Computed values

Crystal, Symmetry, Method, Result
tetragonal intermetallic Cu3Zn2Ga, #123, PBEsol, cell volume V 75.30 Å³; number of formula units Z 1
hexagonal Zr4C2SbTe, #187, rVV10, cell volume V (Z = 1) 148.6 Å³